Crystal	Symmetry	System	Method	Remark	Result
HfNiGa<sub>2</sub>	Cmcm	-	r²SCAN	-	bulk modulus 151 GPa
Li<sub>4</sub>Al<sub>3</sub>Ge<sub>3</sub>O<sub>12</sub>I	P-43n	-	r²SCAN	-	electron Frohlich coupling 1.97; electron polaron binding 134 meV; electron polaron mass 0.69 m_e; mean longitudinal polar phonon 66 meV
CaAl2(NH2)8	Pc	-	r²SCAN+rVV10	-	energy above hull 6 meV/atom; cohesive energy 3.81 eV/atom; density 1.56 g/cm³
SrMgPd<sub>2</sub>Zn	I-4m2	-	PET-MAD-S 1.6 (machine-learned potential)	-	volume 20.7 Å³/atom
MgY<sub>5</sub>Mn<sub>3</sub>Ni<sub>3</sub>	Imm2	-	r²SCAN	-	net magnetic moment 1.02 μB/atom
TaOCl<sub>2</sub>Br	C2/m	neutral vacancy on the Ta sublattice (VTa), 30-atom simulation cell	r²SCAN+rVV10	-	calculated widest gap near the Fermi level 1.672 eV; calculated gap between filled and empty levels 0.209 eV
Sr<sub>2</sub>MgGe<sub>2</sub>O<sub>7</sub>	P-42<sub>1</sub>m	-	r²SCAN	-	band gap's slope at 300 K (by vibrations at a fixed lattice) -1.28 meV/K; band gap's zero point shift (by vibrations at a fixed lattice) -712 meV; band gap's shift at 300 K (by vibrations at a fixed lattice) -957 meV
orthorhombic SrH<sub>2</sub>(100)/cubic C(110) interface	-	-	r²SCAN+rVV10	-	shortest distance across 1.10 Å
InGaP2	P3m1	-	GLLB-SC	-	hole mass (harmonic mean over directions) 0.289 m_e
Zr<sub>5</sub>Pb<sub>3</sub>As	P6<sub>3</sub>/mcm	-	r²SCAN	-	field gradient Vzz (Pb) 23.8 ×10²¹ V/m²; field gradient's asymmetry (Pb) 0.92; field gradient Vzz (As) 7.71 ×10²¹ V/m²; field gradient's asymmetry (As) 0.00; quadrupole coupling size (As) 57.9 MHz; highest NQR line (As) 29.0 MHz
amorphous Y0.6Si0.4O1.7 on GaN	-	-	dielectric-dependent PBE0	a learned potential made the glass	calculated insulator gap 6.907 eV
K<sub>2</sub>Cd<sub>2</sub>Ge<sub>2</sub>O<sub>7</sub>	P-31m	-	PBE0	-	electronic permittivity 3.24; lowest optical vibration at Γ 24 cm⁻¹; highest vibration at Γ, with the longitudinal shift 931 cm⁻¹